Calculated properties

Q: What does r2SCAN-L give for cubic Rb3TeH in No. 221?
A: The unit cell volume is 172.0 Å³ and the number of atoms in the cell is 5.

Q: What does PBEsol give for tetragonal Hg2SSe in No. 122?
A: The unit cell volume is 435.3 Å³, the number of formula units Z is 4 and the volume per atom is 27.21 Å³.